* Li2CdBr4 (Pmn21): evGW0 from r2SCAN minimum vertical QP gap in eigenvalue-only self-consistent GW with fixed W (evGW0) 6.28 eV